At the r2SCAN+rVV10 level, Mg2BaAs2 (Pnma) shows a nearest neighbours (Mg–As) of 2.61 Å and a nearest neighbours (Ba–As) of 3.37 Å.

At the r2SCAN level, KGa2VO6 (C2/c) shows a nearest neighbours (V–O) of 1.70 Å, a nearest neighbours (Ga–O) of 1.87 Å and a nearest neighbours (K–O) of 2.67 Å.